With SevenNet-0 (machine-learned potential), we obtain for AsLa5N4 [Immm] a cell volume (20 atoms) of 419.6 Å³.
Calculations on GeNi3Sn [P-6m2] with DFT (r2SCAN) yield a cell volume (Z = 1) of 69.25 Å³.
With DFT (r2SCAN), we obtain for Ge2SiSn [I-42d] a cell volume of 394.9 Å³ and a number of atoms in the cell of 16.
With DFT (r2SCAN), we obtain for FeScAl2N4 [Pc] a cell volume (16 atoms) of 185.0 Å³.
With DFT (r2SCAN), we obtain for AuNb6Ta [Amm2] a cell volume (16 atoms) of 286.2 Å³.
Calculations on PbSeSnTe [C2] with B3LYP yield a cell volume (Z = 4) of 558.5 Å³.
Calculations on BaO3Pd [C2/m] with DFT (PBEsol) yield a cell volume (Z = 4) of 292.4 Å³ and a volume per atom of 14.62 Å³.
Calculations on MgZn4Cd3S2Se2Te4 [P1] with DFT (PBEsol) yield a cell volume (16 atoms) of 426.0 Å³.
With r²SCAN+SOC, we obtain for AgAsIn2Se2 [I-4m2] a cell volume (12 atoms) of 338.8 Å³.
Calculations on Ru2O3 (diruthenium trioxide) [C2/c] with DFT (PBEsol) yield a cell volume (20 atoms) of 205.1 Å³.
Calculations on Ge2Si [I4/mcm] with DFT-LDA yield a cell volume (12 atoms) of 207.5 Å³ and a volume per atom of 17.30 Å³.
Calculations on GeSi3 [I-42d] with DFT (r2SCAN) yield a cell volume of 331.6 Å³, a number of formula units Z of 4 and a volume per atom of 20.72 Å³.